Simulation summary

Within r2SCAN meta-GGA, a NdRh₂P₂(001) slab (P4/nmm, #129) (a half layer of P termination above Nd and, on the other side, a half layer of P termination above 2 Rh) is found to have an avg. surface energy γ_s of 1.49 J m⁻² and a mean tensile surface stress averaged over in-plane directions of -0.2 N/m.
a-(Al₂O₃)₀.₃₀₇(HfO₂)₀.₄₇₁(WO₃)₀.₂₂₂ was studied in r2SCAN+rVV10 (remark: a learned potential made the glass; this method failed its lab check; its conductivities tend to be low), where its harmonic (Allen-Feldman) thermal conductivity at 100 K equals 0.348 W/(m K), its harmonic (Allen-Feldman) thermal conductivity at 150 K equals 0.498 W/(m K), its harmonic (Allen-Feldman) thermal conductivity at 200 K equals 0.613 W/(m K), its harmonic (Allen-Feldman) thermal conductivity at 250 K equals 0.700 W/(m K), its harmonic (Allen-Feldman) thermal conductivity at 400 K equals 0.851 W/(m K) and its harmonic (Allen-Feldman) thermal conductivity at 500 K equals 0.901 W/(m K).